Calculated properties

Q: What does HSE give for In2O5V (space group #62)?
A: The conventional cell volume (Z = 4) is 371.8 Å³ and the volume per atom is 11.62 Å³.

Task: estimate the HSE result for K2HfH6 (space group P-62m).
Answer: unit cell volume 113.8 Å³, number of atoms in the cell 9 and volume per atom 12.65 Å³

Q: What does GGA-PBEsol give for vysotskite (palladium monosulfide)?
A: The unit cell volume (16 atoms) is 269.8 Å³ and the volume per atom is 16.86 Å³.

Q: What does rVV10 give for Si4GeSn3 (space group Pmm2)?
A: The cell volume V is 214.0 Å³ and the number of formula units Z is 1.